Calculated properties

Formula	Symmetry	Functional	Result
hexagonal rhenium nitride (Re₂N)	P6₃/mmc, no. 194	HSE06	cell volume 67.45 Å³; number of atoms in the cell 6
K3Cu3Th2S7	Cmcm	PBEsol	cell volume 1370 Å³; number of formula units Z 4
tetragonal iron germanide (Fe₇Ge)	I4/mmm, no. 139	PET-OMat-S (machine-learned potential)	cell volume 186.4 Å³; number of formula units Z 2
GdPrIr2Al4	Immm	PBE+U	cell volume 660.2 Å³; number of formula units Z 4
hexagonal intermetallic La₂Cu₂PbSn	P6̄m2, no. 187	PET-OMAD-S (machine-learned potential)	cell volume 144.6 Å³; number of formula units Z 1
tetragonal GeO₄Zr	I4̄m2, no. 119	MACE-MPA-0 (machine-learned potential)	cell volume (Z = 2) 155.6 Å³
rhombohedral radium thorium bromide (RaThBr₆)	R3̄, no. 148	r2SCAN	cell volume (hexagonal axes) 851.8 Å³; number of atoms in the cell 24
wurtzite GaSb	-	LDA	cell volume (4 atoms) 110.5 Å³
WMo3Te6S2	Pm	rev-vdW-DF2	cell volume 285.4 Å³; number of formula units Z 1
Pt2Ag3Au3	Fmmm	EAM (force field)	cell volume 515.4 Å³; number of atoms in the cell 32; volume per atom 16.11 Å³
monoclinic gallium sulfide (GaS)	P2/m, no. 10	r2SCAN	cell volume 371.0 Å³; number of atoms in the cell 16
cubic silver lithium rhodium hydride (Ag₂LiRhH₆)	Fm3̄m, no. 225	vdW-DF3-opt1	cell volume (40 atoms) 340.9 Å³